CaTi2O4-type MgAl2O4, arsenic atom occupying an oxygen lattice site (next to 4 Al), substituted fraction x = 1/40 by r2SCAN => calculated maximum gap around the Fermi energy 2.710 eV, calculated gap between the highest occupied and lowest unoccupied levels 1.512 eV